Simulation summary

Crystal	Symmetry	observed	Functional	Remark	Result
Rb3Ac3NpS8	R-3m	-	r²SCAN+rVV10	-	energy above the convex hull 44 meV/atom; cohesive energy per atom 5.00 eV/atom; density 4.73 g/cm^3; formation energy per atom including spin-orbit coupling -2.095 eV/atom
barium indate	C2/m	-	DFT (r2SCAN)	-	energy above the convex hull 65 meV/atom; cohesive energy per atom 4.82 eV/atom; density 6.28 g/cm^3
Tl4YAc3S8	R-3m	-	r²SCAN+rVV10	-	energy above the convex hull 54 meV/atom; cohesive energy per atom 4.82 eV/atom; density 6.47 g/cm^3; formation energy per atom including spin-orbit coupling -1.666 eV/atom
BaHo2PdO5	P4/mbm	-	DFT (r2SCAN)	4f levels left out	energy above the convex hull 3 meV/atom; density 8.84 g/cm^3
AgScTiS4	Imma	-	DFT (r2SCAN)	-	energy above the convex hull 0.0 meV/atom; cohesive energy per atom 4.81 eV/atom; density 3.78 g/cm^3
YAgF4	Cmmm	-	DFT (r2SCAN)	-	energy above the convex hull 161 meV/atom; cohesive energy per atom 4.98 eV/atom; density 4.39 g/cm^3
KCrTeO6	P312	-	DFT (r2SCAN)	-	energy above the convex hull 89 meV/atom; cohesive energy per atom 4.18 eV/atom; density 3.92 g/cm^3; formation energy per atom including spin-orbit coupling -1.547 eV/atom
Cd2P3Cl	C2/c	-	DFT (r2SCAN)	-	energy above the convex hull 2 meV/atom; cohesive energy per atom 2.76 eV/atom; density 4.32 g/cm^3
GdCu2O4	I4_1/a	-	DFT (r2SCAN)	-	energy above the convex hull 0.0 meV/atom; cohesive energy per atom 5.17 eV/atom; density 7.43 g/cm^3
strontium borohydride	Pbcn	-	DFT (r2SCAN)	-	energy above the convex hull 0.0 meV/atom; cohesive energy per atom 3.42 eV/atom; density 1.75 g/cm^3
Sn2SeS	P2_1/m	-	r²SCAN+rVV10	-	energy above the convex hull 4 meV/atom; cohesive energy per atom 3.67 eV/atom; density 5.59 g/cm^3; formation energy per atom including spin-orbit coupling -0.486 eV/atom
Li4Al3Si3O12Cl	P-43n	-	DFT (r2SCAN)	-	energy above the convex hull 5 meV/atom; cohesive energy per atom 5.84 eV/atom; density 2.33 g/cm^3
Rb5PTe	P4/mmm	-	r²SCAN+rVV10	-	energy above the convex hull 0.0 meV/atom; cohesive energy per atom 2.15 eV/atom; density 3.37 g/cm^3; formation energy per atom including spin-orbit coupling -0.690 eV/atom
YTa3O9	P2_1/m	-	DFT (r2SCAN)	-	energy above the convex hull 1 meV/atom; cohesive energy per atom 7.43 eV/atom; density 8.01 g/cm^3; formation energy per atom including spin-orbit coupling -3.308 eV/atom
In4(P2S6)3	P2_1/c	density 3.24 g/cm³ (low-temperature monoclinic, single crystal)	r²SCAN+rVV10	-	energy above the convex hull 0.0 meV/atom; cohesive energy per atom 3.61 eV/atom; density 3.23 g/cm^3
CaTcO4Br	C2/m	-	DFT (r2SCAN)	-	energy above the convex hull 3 meV/atom; cohesive energy per atom 5.02 eV/atom; density 2.88 g/cm^3
BaLaCuSe3	Cmcm	-	r²SCAN+rVV10	-	energy above the convex hull 0.0 meV/atom; cohesive energy per atom 4.99 eV/atom; density 5.80 g/cm^3
VRh3In2	P4/mmm	-	DFT (r2SCAN)	-	energy above the convex hull 35 meV/atom; cohesive energy per atom 4.76 eV/atom; density 10.48 g/cm^3
NaGaSn2Cl6	R3	-	r²SCAN+rVV10	-	energy above the convex hull 107 meV/atom; cohesive energy per atom 3.17 eV/atom; density 3.19 g/cm^3; formation energy per atom including spin-orbit coupling -1.266 eV/atom
Cs3Pu(PO4)2	C2/m	-	r²SCAN+U	-	energy above the convex hull 0.0 meV/atom; density 5.34 g/cm^3
C6H7N3	P2_1/c	-	r²SCAN+rVV10	-	energy above the convex hull 278 meV/atom; cohesive energy per atom 4.75 eV/atom; density 1.31 g/cm^3
beta-uranyl hydroxide	-	density 5.67 g/cm³ (β), formation enthalpy -367.4 kcal/mol (β, 298 K, solution calorimetry)	r²SCAN+rVV10	-	energy above the convex hull 13 meV/atom; cohesive energy per atom 5.46 eV/atom; density 5.91 g/cm^3; formation energy per atom including spin-orbit coupling -2.325 eV/atom
Mn2Nb3VO12	Pc	-	r²SCAN+U	-	energy above the convex hull 9 meV/atom; density 5.11 g/cm^3
CsScCl4	Pbcn	-	r²SCAN+rVV10	-	energy above the convex hull 62 meV/atom; cohesive energy per atom 4.18 eV/atom; density 2.48 g/cm^3